First-principles data

compound & symmetry & method & result \\
\hline
phosphoric acid & R3 & r²SCAN+rVV10 & cell volume (hexagonal axes) 249.6 Å³; number of formula units Z 3; volume per atom 10.40 Å³ \\
PdPtFe₂ & P4/mmm & MACE-MPA-0 (machine-learned potential) & cell volume 56.26 Å³; number of atoms in the cell 4; volume per atom 14.07 Å³ \\
potassium tetrachlorocobaltate & P2₁/m & r²SCAN+U+rVV10 & cell volume 386.1 Å³; number of atoms in the cell 14; volume per atom 27.58 Å³ \\
MoZr₂Cd & P4/mmm & MS-B86bl & cell volume 80.94 Å³; number of atoms in the cell 4 \\